Simulation summary

When BiSn$_3$In (#11) is calculated with RPBE (remark: on (101)), the RPBE electric double-layer capacitance is 16.8 μF/cm² and the RPBE potential of zero charge U$_{PZC}$ is -0.84 V.